Calculated properties

Q: What does r2SCAN meta-GGA give for Ti19N20 [Pmmm]?
A: The shear modulus is 185 GPa and the modulus of elasticity is 455 GPa.

Q: What does r2SCAN meta-GGA give for LaCF [C2/m]?
A: The ε″ (interband, 3 eV) is 3.1 and the ε″ (interband, 5 eV) is 2.5.

Q: What does r2SCAN meta-GGA give for MgRhIr2 [Imm2]?
A: The Fermi-level DOS including spin-orbit effects is 0.49 per eV per atom and the atomisation energy per atom including spin-orbit effects is 5.22 eV per atom.

Q: What does r2SCAN meta-GGA give for ScMn2Ga5 [I4/mmm]?
A: The heat of formation is -0.37 eV per atom.

Task: estimate the r2SCAN+U result for iron(II) tantalate (FeTa2O6) [P4_2/mnm] (at 300 K).
Answer: upper cut-off frequency enclosing 50% of the integrated spectral thermal conductivity κ(ω) for 100 nm grains 90 cm-1 and upper cut-off frequency enclosing 90% of the integrated spectral thermal conductivity κ(ω) for 100 nm grains 286 cm-1

Task: estimate the r2SCAN+rVV10 and r2SCAN result for LiC5H3O2N4·2H2O [P1] (remark: signs depend on the cell's orientation).
Answer: e31 0.06 C m⁻², e32 0.01 C m⁻², e33 0.02 C m⁻², e34 0.03 C m⁻², e35 -0.06 C m⁻² and e36 -0.01 C m⁻²

Q: What does r2SCAN meta-GGA give for RbMo6Se7 [R-3]?
A: The interband ε2 averaged over 800–2500 nm is 7.2.

Q: What does PBE0-1/3 give for Ag2MnSeO6 [R3] (on the lattice of Ag2MnTeO6)?
A: The largest local spin magnetic moment μ_spin is 3.173 μB and the median of the optical transition energies is 7.839 eV.

Task: estimate the r2SCAN meta-GGA result for a Ho2Cu(SO4)2(TeO3)2(010) slab [P-1] (outermost layer O, subsurface O and Te) (remark: 4f levels left out).
Answer: mean in-plane tensile surface stress 0.1 N/m

Q: What does PET-MAD-S 1.6 (machine-learned potential) give for sodium hexafluoroplatinate (Na2PtF6) [P-3m1]?
A: The lowest optical-branch frequency at the BZ center (negative for an imaginary mode) is -109.8 cm-1.

Q: What does r2SCAN meta-GGA give for Be5Zn7AsP7 [P-4m2]?
A: The magnetic moment is 0.00 μB per atom.

Q: What does r2SCAN meta-GGA give for MgHfRh2Ga2 [P-3m1]?
A: The cell volume per atom is 16.0 Å³ per atom.

Q: What does MACE-MPA-0 (machine-learned potential) give for CuPO3 [P42/mnm] (remark: without LO-TO splitting)?
A: The highest-frequency Γ mode without LO–TO splitting is 1117 cm-1.

Task: estimate the r2SCAN meta-GGA result for K2CdSnCl6 [R3].
Answer: r²SCAN bandgap excluding SOC 2.68 eV

Task: estimate the DFT (PBEsol) result for Fe7Co [Immm].
Answer: spin-resolved e-ph coupling parameter λ (minority spin) 0.25 and λtr (minority spin) 0.25

Task: estimate the HSE06 hybrid DFT result for BiNi2SbO6 [R3].
Answer: calculated electronic band gap 3.61 eV

Q: What does PET-OMat-S (machine-learned potential) give for a Rb2CuCl2Br2(001) slab [Cmce] (7.1 Å film)?
A: The surface energy per unit area is 0.08 J/m^2.

Task: estimate the r2SCAN+U result for a Ba5Mo2O10(010) slab [Cc] (outermost layer a half layer of Ba4O2, subsurface O).
Answer: magnetization integrated within the sphere around each topmost Mo atom 0.43 μB

Task: estimate the HSE06 with spin–orbit coupling result for p-type carriers in rhombohedral sodium niobate [R3c].
Answer: maximum S²σ/τ at 300 K 40 ×10¹⁰ W/(m K² s), maximum S²σ/τ at 600 K 65 ×10¹⁰ W/(m K² s) and maximum S²σ/τ at 900 K 76 ×10¹⁰ W/(m K² s)

Task: estimate the r2SCAN meta-GGA result for TbTiTaN4 [P4/nmm] (remark: 4f moments left out).
Answer: magnetic moment 0.00 μB per atom

Task: estimate the r2SCAN meta-GGA result for Ni3Zn2B [C2/m].
Answer: B-site Vzz -0.17 ×10²¹ V/m², electric field gradient asymmetry η at the boron nucleus 0.66, B quadrupolar coupling constant CQ (absolute value) 0.165 MHz and highest ν_NQR(B) 0.088 MHz

Q: What does r2SCAN+U give for K2CoCr4O14·2H2O [P-1]?
A: The energy above the ground-state hull is 2 meV per atom and the density is 2.78 g/cm^3.

Q: What does r2SCAN+rVV10 give for EuIF [P4/nmm]?
A: The unsigned on-site spin magnetic moment (Eu, w/ SOC) is 6.74 μB and the net spin magnetic moment including spin–orbit interaction is 6.98 μB per formula unit.

Q: What does HSE06 hybrid DFT give for the point defect O_i in yttrium scandate (YScO3) [P6_3cm]?
A: The (0/+1) charge transition level above the VBM is 0.56 eV, the (0/+1) charge transition level below the CBM is 4.31 eV, the (−2/0) charge transition level above the VBM is 2.05 eV and the (−2/0) charge transition level below the CBM is 2.83 eV.